{"compound": "CdIn2SnBr6", "space_group": "P4mm", "method": "r²SCAN+rVV10 shifted to the HSE06 gap", "calculated onset above band gap [eV]": 0.92, "onset of direct absorption at 10 per μm [eV]": 2.75, "direct absorption at 589 nm [per μm]": 0.00, "efficiency of an ideal solar cell 0.5 μm thick by direct absorption [%]": 6.3}
{"compound": "In2Se5", "space_group": "I4/m", "method": "r²SCAN+rVV10 shifted to the HSE06 gap", "calculated onset above band gap [eV]": 0.21, "onset of direct absorption at 10 per μm [eV]": 2.43, "direct absorption at 589 nm [per μm]": 0.00, "efficiency of an ideal solar cell 0.5 μm thick by direct absorption [%]": 17.0}
{"compound": "Na2CuF6", "space_group": "P2_1/c", "method": "r²SCAN shifted to the HSE06 gap", "calculated onset above band gap [eV]": 0.02, "onset of direct absorption at 10 per μm [eV]": 3.02, "direct absorption at 589 nm [per μm]": 0.00, "efficiency of an ideal solar cell 0.5 μm thick by direct absorption [%]": 8.0}
{"compound": "NbBr3Cl", "space_group": "C2/m", "method": "r²SCAN+rVV10 shifted to the HSE06 gap", "calculated onset above band gap [eV]": 0.59, "onset of direct absorption at 10 per μm [eV]": 2.68, "direct absorption at 589 nm [per μm]": 0.39, "efficiency of an ideal solar cell 0.5 μm thick by direct absorption [%]": 15.2}
{"compound": "KTcF8", "space_group": "P4/nmm", "method": "r²SCAN shifted to the HSE06 gap", "calculated onset above band gap [eV]": 0.39, "onset of direct absorption at 10 per μm [eV]": 3.55, "direct absorption at 589 nm [per μm]": 0.00, "efficiency of an ideal solar cell 0.5 μm thick by direct absorption [%]": 5.8}
{"compound": "Sc7BBr12", "space_group": "R-3", "method": "r²SCAN+rVV10 shifted to the HSE06 gap", "calculated onset above band gap [eV]": 0.07, "onset of direct absorption at 10 per μm [eV]": 0.90, "direct absorption at 589 nm [per μm]": 9.8, "efficiency of an ideal solar cell 0.5 μm thick by direct absorption [%]": 23.8}
{"compound": "Ag3CuCl4", "space_group": "I-42m", "method": "r²SCAN+rVV10 shifted to the HSE06 gap", "calculated onset above band gap [eV]": 0.47, "onset of direct absorption at 10 per μm [eV]": 4.11, "direct absorption at 589 nm [per μm]": 0.28, "efficiency of an ideal solar cell 0.5 μm thick by direct absorption [%]": 12.9}
{"compound": "SrMg2P2", "space_group": "P-3m1", "method": "r²SCAN shifted to the HSE06 gap", "calculated onset above band gap [eV]": 0.87, "onset of direct absorption at 10 per μm [eV]": 3.17, "direct absorption at 589 nm [per μm]": 0.00, "efficiency of an ideal solar cell 0.5 μm thick by direct absorption [%]": 3.1}
{"compound": "LiBaLaS3", "space_group": "Pnma", "method": "r²SCAN shifted to the HSE06 gap", "calculated onset above band gap [eV]": 0.52, "onset of direct absorption at 10 per μm [eV]": 3.82, "direct absorption at 589 nm [per μm]": 0.00, "efficiency of an ideal solar cell 0.5 μm thick by direct absorption [%]": 2.8}
{"compound": "AsP3", "space_group": "Pm", "method": "r²SCAN+rVV10 shifted to the HSE06 gap", "calculated onset above band gap [eV]": 0.23, "onset of direct absorption at 10 per μm [eV]": 1.96, "direct absorption at 589 nm [per μm]": 11, "efficiency of an ideal solar cell 0.5 μm thick by direct absorption [%]": 14.4}
{"compound": "CaBiBS4", "space_group": "C2/m", "method": "r²SCAN+rVV10 shifted to the HSE06 gap", "calculated onset above band gap [eV]": 0.48, "onset of direct absorption at 10 per μm [eV]": 3.25, "direct absorption at 589 nm [per μm]": 0.00, "efficiency of an ideal solar cell 0.5 μm thick by direct absorption [%]": 4.0}
{"compound": "RbTl2Br4", "space_group": "P2/m", "method": "r²SCAN+rVV10 shifted to the HSE06 gap", "calculated onset above band gap [eV]": 0.17, "onset of direct absorption at 10 per μm [eV]": 0.75, "direct absorption at 589 nm [per μm]": 0.014, "efficiency of an ideal solar cell 0.5 μm thick by direct absorption [%]": 6.8}
{"compound": "LaHTe", "space_group": "P-6m2", "method": "r²SCAN shifted to the HSE06 gap", "calculated onset above band gap [eV]": 0.44, "onset of direct absorption at 10 per μm [eV]": 3.19, "direct absorption at 589 nm [per μm]": 0.00, "efficiency of an ideal solar cell 0.5 μm thick by direct absorption [%]": 4.7}
{"compound": "Rb7O2BrCl2", "space_group": "Imm2", "method": "r²SCAN+rVV10 shifted to the HSE06 gap", "calculated onset above band gap [eV]": 0.27, "onset of direct absorption at 10 per μm [eV]": 5.15, "direct absorption at 589 nm [per μm]": 0.00, "efficiency of an ideal solar cell 0.5 μm thick by direct absorption [%]": 14.6}
{"compound": "Na2PbOsO6", "space_group": "C2/m", "method": "r²SCAN shifted to the HSE06 gap", "calculated onset above band gap [eV]": 0.21, "onset of direct absorption at 10 per μm [eV]": 0.91, "direct absorption at 589 nm [per μm]": 10, "efficiency of an ideal solar cell 0.5 μm thick by direct absorption [%]": 11.8}
{"compound": "CsK2HgBr5", "space_group": "Immm", "method": "r²SCAN+rVV10 shifted to the HSE06 gap", "calculated onset above band gap [eV]": 0.59, "onset of direct absorption at 10 per μm [eV]": 3.72, "direct absorption at 589 nm [per μm]": 0.00, "efficiency of an ideal solar cell 0.5 μm thick by direct absorption [%]": 3.7}
{"compound": "BaSbS2F", "space_group": "P-1", "method": "r²SCAN+rVV10 shifted to the HSE06 gap", "calculated onset above band gap [eV]": 0.19, "onset of direct absorption at 10 per μm [eV]": 2.90, "direct absorption at 589 nm [per μm]": 0.00, "efficiency of an ideal solar cell 0.5 μm thick by direct absorption [%]": 8.9}
{"compound": "PdCrO4", "space_group": "Cmcm", "method": "r²SCAN shifted to the HSE06 gap", "calculated onset above band gap [eV]": 0.26, "onset of direct absorption at 10 per μm [eV]": 2.16, "direct absorption at 589 nm [per μm]": 0.00, "efficiency of an ideal solar cell 0.5 μm thick by direct absorption [%]": 17.1}
{"compound": "Ba2Bi2Se5", "space_group": "P-3m1", "method": "r²SCAN+rVV10 shifted to the HSE06 gap", "calculated onset above band gap [eV]": 0.65, "onset of direct absorption at 10 per μm [eV]": 2.26, "direct absorption at 589 nm [per μm]": 3.7, "efficiency of an ideal solar cell 0.5 μm thick by direct absorption [%]": 19.6}
{"compound": "Ac3Al2TiO9", "space_group": "C2/m", "method": "r²SCAN+U shifted to the HSE06 gap", "calculated onset above band gap [eV]": 0.39, "onset of direct absorption at 10 per μm [eV]": 5.94, "direct absorption at 589 nm [per μm]": 0.00, "efficiency of an ideal solar cell 0.5 μm thick by direct absorption [%]": 3.9}
{"compound": "SrHgNpBr6", "space_group": "P312", "method": "r²SCAN+rVV10 shifted to the HSE06 gap", "calculated onset above band gap [eV]": 0.19, "onset of direct absorption at 10 per μm [eV]": 1.19, "direct absorption at 589 nm [per μm]": 0.047, "efficiency of an ideal solar cell 0.5 μm thick by direct absorption [%]": 15.7}
{"compound": "LaPuNI2Br", "space_group": "C2/m", "method": "r²SCAN+rVV10 shifted to the HSE06 gap", "calculated onset above band gap [eV]": 0.01, "onset of direct absorption at 10 per μm [eV]": 2.06, "direct absorption at 589 nm [per μm]": 12, "efficiency of an ideal solar cell 0.5 μm thick by direct absorption [%]": 21.7}
{"compound": "Rb2Ge3P3", "space_group": "C2/m", "method": "r²SCAN+rVV10 shifted to the HSE06 gap", "calculated onset above band gap [eV]": 0.33, "onset of direct absorption at 10 per μm [eV]": 2.88, "direct absorption at 589 nm [per μm]": 0.16, "efficiency of an ideal solar cell 0.5 μm thick by direct absorption [%]": 14.5}
{"compound": "CsPuS2", "space_group": "R-3m", "method": "r²SCAN+rVV10 shifted to the HSE06 gap", "calculated onset above band gap [eV]": 0.62, "onset of direct absorption at 10 per μm [eV]": 2.39, "direct absorption at 589 nm [per μm]": 0.00, "efficiency of an ideal solar cell 0.5 μm thick by direct absorption [%]": 12.5}
{"compound": "Nb3SIBr3Cl3", "space_group": "P3m1", "method": "r²SCAN+rVV10 shifted to the HSE06 gap", "calculated onset above band gap [eV]": 0.00, "onset of direct absorption at 10 per μm [eV]": 1.88, "direct absorption at 589 nm [per μm]": 6.5, "efficiency of an ideal solar cell 0.5 μm thick by direct absorption [%]": 28.0}
{"compound": "Cs2In2Bi2O", "space_group": "C2/m", "method": "r²SCAN shifted to the HSE06 gap + SOC", "calculated onset above band gap [eV]": 0.00, "onset of direct absorption at 10 per μm [eV]": 1.63, "direct absorption at 589 nm [per μm]": 38, "efficiency of an ideal solar cell 0.5 μm thick by direct absorption [%]": 10.3}
{"compound": "ZnSiSb2", "space_group": "I-42d", "method": "r²SCAN+rVV10 shifted to the HSE06 gap", "calculated onset above band gap [eV]": 0.33, "onset of direct absorption at 10 per μm [eV]": 2.04, "direct absorption at 589 nm [per μm]": 18, "efficiency of an ideal solar cell 0.5 μm thick by direct absorption [%]": 22.9}
{"compound": "Cs2AgPdBr5", "space_group": "P4/mmm", "method": "r²SCAN+rVV10 shifted to the HSE06 gap", "calculated onset above band gap [eV]": 1.19, "onset of direct absorption at 10 per μm [eV]": 2.48, "direct absorption at 589 nm [per μm]": 0.15, "efficiency of an ideal solar cell 0.5 μm thick by direct absorption [%]": 7.0}
{"compound": "La4N2Te2S", "space_group": "C2/m", "method": "r²SCAN+rVV10 shifted to the HSE06 gap", "calculated onset above band gap [eV]": 0.40, "onset of direct absorption at 10 per μm [eV]": 2.99, "direct absorption at 589 nm [per μm]": 5.7, "efficiency of an ideal solar cell 0.5 μm thick by direct absorption [%]": 22.4}
{"compound": "Cu3PSe4", "space_group": "Pmn2_1", "method": "r²SCAN shifted to the HSE06 gap", "calculated onset above band gap [eV]": 0.07, "onset of direct absorption at 10 per μm [eV]": 1.71, "direct absorption at 589 nm [per μm]": 13, "efficiency of an ideal solar cell 0.5 μm thick by direct absorption [%]": 30.5}
{"compound": "K3CrO4", "space_group": "Fmm2", "method": "r²SCAN+U shifted to the HSE06 gap", "calculated onset above band gap [eV]": 1.59, "onset of direct absorption at 10 per μm [eV]": 4.15, "direct absorption at 589 nm [per μm]": 0.00, "efficiency of an ideal solar cell 0.5 μm thick by direct absorption [%]": 0.1}
{"compound": "CrTcF6", "space_group": "C2/m", "method": "r²SCAN+U shifted to the HSE06 gap", "calculated onset above band gap [eV]": 0.11, "onset of direct absorption at 10 per μm [eV]": 2.27, "direct absorption at 589 nm [per μm]": 6.2, "efficiency of an ideal solar cell 0.5 μm thick by direct absorption [%]": 24.6}